First-principles data

Calculations on Y5In2Sn (space group I4/mcm) with r2SCAN meta-GGA yield a mass density of 5.70 g/cc. With r2SCAN meta-GGA, we obtain for FeNi2RhN (space group P4/mmm) an absorption cross section per particle volume (C_abs/V) for a small sphere immersed in water, 400 to 700 nm of 16 μm²/μm³ and an absorption cross section per particle volume (C_abs/V) for a small sphere immersed in water, 700 to 1350 nm of 5.7 μm²/μm³. With r²SCAN shifted to the HSE06 gap, we obtain for LaAlSe2 (space group Pm) a n(0) of 3.38, a high-frequency dielectric constant ε_∞ of 11.4, a n at 589 nm of 4.27, a long-wavelength birefringence of 0.513, a birefringence Δn at 589 nm of 0.480 and an optical absorption edge at 1 μm⁻¹ (direct transitions only) of 1.33 eV. Calculations on Ti migration by the interstitial mechanism in GeO2 (space group P42/mnm) (rutile, charge +2) with r2SCAN meta-GGA (remark: At the highest saddle the closed shell isn't the lowest electronic state) yield a migration barrier along [0 0 1] of 2.11 eV and an upper-bound estimate of the three-dimensional migration energy barrier of 2.28 eV. With r²SCAN+rVV10, we obtain for the (110) surface of AuSnAs (space group C2) (ending in As over Au and, on the other side, ending in Sn over Au) an averaged surface energy E_surf of 0.88 J/m² and an average isotropic surface stress (positive = tensile) of 0.2 N/m. Calculations on Mo2SeS3 (space group P3m1) with r²SCAN+rVV10 yield a magnetic moment per atom of 0.0 μB per atom. With HSE06 hybrid DFT, we obtain for Nb2Pd3Pt3 (space group Pmmm) (1 + 1 superlattice) a theoretical E_gap of 0.0 eV. Calculations on InZr2S4 (space group Cm) with r²SCAN+rVV10 yield a theoretical E_gap of 0.0 eV. Calculations on Ca4GdSe5 (space group I4/mmm) with r2SCAN meta-GGA (remark: without scattering by electrons or spins; metallic, and in good metals electrons carry most of the heat; the lattice part leaves out scattering by electrons, so may be too high) yield a κ_ph,a (300 K, r2SCAN BTE) of 13.78 W m-1 K-1, a lattice thermal conductivity along the b axis at room temperature (BTE, r2SCAN) of 13.78 W m-1 K-1, a c-axis lattice thermal conductivity at room temperature from the Boltzmann transport equation with r2SCAN of 7.05 W m-1 K-1, a κ_L (avg., isotopically pure, 300 K, r2SCAN-BTE) of 12.43 W m-1 K-1 and a lattice contribution to the thermal conductivity at room temperature, maximized over direction (Boltzmann equation, r2SCAN functional) of 13.78 W m-1 K-1. With r²SCAN + SOC, we obtain for mobile holes (h⁺) in SrMgBiF (space group P4/nmm) (remark: The undoped crystal's own electrons and holes change the coefficient by 10 μV/K or more up to 10¹⁸ per cm³ at 900 K, and the second set's often at heavier doping and lower temperature too. Those values hang on the gap, and on giving electrons and holes the same relaxation time. r2SCAN usually makes a gap too narrow. HSE06 gives these bands a gap of 0.78 eV) a (PF/τ)_max (300 K, abs(S) ≥ 100 μV/K) of 5.4 ×10¹⁰ W/(m K² s) and a (PF/τ)_max (600 K, abs(S) ≥ 100 μV/K) of 26 ×10¹⁰ W/(m K² s). Calculations on CuMg5O6 (space group P4/mmm) with r²SCAN+U (remark: the magnetic order is undecided) yield a magnetic moment per atom of 0.1 μB per atom. Calculations on HoCd (space group Pm-3m) with r2SCAN meta-GGA yield a real dielectric function ε_1(633 nm) of 0.19 and an imaginary permittivity ε″ at 633 nm of 17. With r2SCAN meta-GGA, we obtain for Pt4In3Sn (space group Fmmm) (with the lattice vectors of Pt4In3Ga) a Debye temperature from elastic constants of 168.7 K. With r2SCAN meta-GGA, we obtain for the aluminum 2p core state in V-phase Sc2AlSi2 (reference: aluminium, in space group 225) a core-electron binding energy (CEBE) measured from the Fermi level of 72.94 eV, a BE shift of 0.24 eV, an initial-state core-level shift of 0.07 eV and a final-state contribution to the CLS of 0.17 eV. With r2SCAN meta-GGA, we obtain for MgPdCm2O6 (space group P21/c) a minimum palladium–oxygen bond distance d_min of 2.00 angstrom, a minimum magnesium–oxygen bond distance d_min of 2.05 angstrom and a shortest Cm–O bond length of 2.32 angstrom. Calculations on In2BiTe (space group R-3m) with r2SCAN meta-GGA yield a magnetic moment per atom of 0.0 μB per atom.